CH3NH3SnI3 [#6] by r2SCAN+rVV10 => cell volume V 240.6 Å³, number of formula units Z 1, volume per atom 20.05 Å³
Ca2GaTaO6 [#148] by DFT (r2SCAN) => cell volume V (hexagonal axes, 30 atoms) 346.2 Å³
Hf2Ti9SbO24 [#3] by hybrid DFT (HSE06) => cell volume V (Z = 2) 769.7 Å³
LaAu3 [#225] by DFT (r2SCAN) => cell volume V 358.2 Å³, number of atoms in the cell 16, volume per atom 22.39 Å³
V2MoCu [P4/mmm] by hybrid DFT (HSE06) => cell volume V 53.54 Å³, number of formula units Z 1, volume per atom 13.39 Å³
CaLaAgSi2 [Cmcm] by DFT (r2SCAN) => cell volume V 471.6 Å³, number of atoms in the cell 20, volume per atom 23.58 Å³
MgCd2WO6 [#87] by HSEsol => cell volume V (Z = 2) 223.8 Å³
SrLaZnIn [F-43m] by sX-LDA => cell volume V (Z = 4) 477.0 Å³